Computed values

Q: What does r2SCAN+rVV10 give for Ru2VO7 [P2/c]?
A: The unit cell volume (Z = 8) is 825.6 Å³.

Q: What does GGA-PBEsol give for AuIr2CoY2 [C2/m, #12]?
A: The cell volume V (12 atoms) is 208.4 Å³.

Task: estimate the r2SCAN+U+rVV10 result for Fe2Ag3Br8 [C2/m, #12].
Answer: unit cell volume 705.9 Å³, number of atoms in the cell 26 and volume per atom 27.15 Å³

Q: What does GGA-PBEsol give for ZnCd4Te5 [Cm, #8]?
A: The cell volume is 656.2 Å³ and the number of formula units Z is 2.

Task: estimate the HSE result for SrZnSbH [Pmn21].
Answer: conventional cell volume (8 atoms) 173.0 Å³ and volume per atom 21.62 Å³

Q: What does GGA-PBE give for AlGa4In3N8 [Pm, #6]?
A: The volume of the unit cell is 209.7 Å³ and the number of formula units Z is 1.

Task: estimate the r²SCAN result for VMgLiO4 [Cmcm, #63].
Answer: cell volume 299.6 Å³ and number of formula units Z 4

Task: estimate the r2SCAN+rVV10 result for ferroelectric lithium tantalate.
Answer: cell volume V (hexagonal axes) 312.0 Å³ and number of formula units Z 6

Task: estimate the CHGNet 0.3.0 (machine-learned potential) result for SnV3O8 [Immm, #71].
Answer: unit cell volume (Z = 2) 261.0 Å³ and volume per atom 10.87 Å³

Task: estimate the PET-OMat-S (machine-learned potential) result for YCuAl [P-62m].
Answer: unit-cell volume (9 atoms) 172.2 Å³

Q: What does PET-OMAD-S+D3(BJ) (machine-learned potential) give for WSTe [Pm]?
A: The cell volume V is 121.4 Å³ and the number of atoms in the cell is 6.

Task: estimate the GGA-PBEsol result for Cd3Mg2Te5 [I-4m2].
Answer: volume of the conventional unit cell 677.6 Å³ and number of formula units Z 2

Task: estimate the GGA-PBEsol result for ilmenite NaBiO3 [R-3].
Answer: cell volume V (hexagonal axes) 435.6 Å³, number of atoms in the cell 30 and volume per atom 14.52 Å³

Q: What does r²SCAN give for Zn4S3O [P-43m, #215]?
A: The volume of the unit cell (Z = 1) is 138.8 Å³ and the volume per atom is 17.35 Å³.

Q: What does GGA-PBEsol give for NiSi [Pmmn]?
A: The unit-cell volume (Z = 2) is 45.23 Å³.

Task: estimate the GGA-PBEsol result for NaBiSe2 [R-3m].
Answer: cell volume (hexagonal axes) 316.6 Å³ and number of atoms in the cell 12

Q: What does GGA-PBEsol give for PtNb2 [P4/nmm, #129]?
A: The unit cell volume is 100.9 Å³ and the number of formula units Z is 2.

Q: What does PBE+D3(BJ) give for wurtzite mercury telluride?
A: The volume of the unit cell is 140.1 Å³ and the number of atoms in the cell is 4.

Q: What does r2SCAN+rVV10 give for KBiCdCl6 [P-31c]?
A: The unit-cell volume (18 atoms) is 544.5 Å³.

Task: estimate the r2SCAN+U result for Mo2In2O7 [I-4, #82].
Answer: volume of the unit cell 530.2 Å³ and number of formula units Z 4

Task: estimate the r²SCAN result for CdHgCs2F6 [Fm-3m, #225].
Answer: unit-cell volume 743.6 Å³ and number of formula units Z 4

Q: What does GGA-PBEsol give for PtK2Se2 [Immm, #71]?
A: The volume of the unit cell is 264.4 Å³ and the number of formula units Z is 2.

Q: What does HSE give for GaV2C MAX phase?
A: The unit cell volume (Z = 2) is 92.63 Å³.

Q: What does GGA-PBE give for In2Te2S [Cm, #8]?
A: The unit cell volume (Z = 2) is 346.5 Å³.